| compound | space group | system | method | remark | result |
|---|---|---|---|---|---|
| TiNb2Ir9 | P-3m1 | - | LDA | - | density of states within about 0.4 eV of the Fermi level 0.483 states/eV per atom; energy of mixing from TiIr3 and NbIr3 in the Pm-3m structure -9.621 meV/atom |
| Pt2Co3 | R-3m | - | r²SCAN | - | lowest optical phonon at the zone centre (negative if imaginary) 54.52 cm⁻¹ |
| BiCa4SbS | #63 | - | r2SCAN shifted to the HSE06 gap+SOC | - | computed onset above band gap 0.34 eV; onset of direct absorption at 10 per μm 1.86 eV; direct absorption at 589 nm 16 per μm; efficiency of an ideal solar cell 0.5 μm thick by direct absorption 24.2 % |
| TaSr2N3 | #36 | S-for-N substitution, site 8b at 0.14 0.2 0.53, in the growth that favours it most | r2SCAN with HSE06 band edges | further charges may be stable | formation energy with Fermi level in mid gap 1.49 eV |
| CaF2 | Fm-3m | interstitial F next to interstitial F | PBE0 | - | transition level above valence band (+1/0) 1.41 eV; transition level above valence band (0/-1) 2.40 eV; transition level above valence band (-1/-2) 2.68 eV |
| AlNi2Mg3La2 | #8 | - | r²SCAN | - | width of hyperbolic range 0.00 eV; mean interband ε2 from 800 to 2500 nm 36 |
| SbNS2F6 | #12 | - | r2SCAN+rVV10 | - | energy of formation -1.7 eV/atom |
| GeAsTe2 | #47 | - | r2SCAN+rVV10 | - | electrons per atom (filled shells, As 4p) 3.3; band centre from the Fermi level (filled shells, As 4p) -3.64 eV; electrons per atom (filled shells, Te 5s) 1.8; band centre from the Fermi level (filled shells, Te 5s) -11.83 eV; electrons per atom (filled shells, Te 5p) 4.0; band centre from the Fermi level (filled shells, Te 5p) -3.65 eV |